r2SCAN and r2SCAN+rVV10 gives Ag2Al2TeSe3 [C2] (remark: signs depend on the cell's orientation) an electrooptic constant r32 of 2.44 pm/V, an electrooptic constant r43 of 2.28 pm/V, an electrooptic constant r52 of 1.66 pm/V, an electrooptic constant r63 of 1.59 pm/V, an electrooptic constant r12 of -1.43 pm/V and an electrooptic constant r41 of 1.42 pm/V.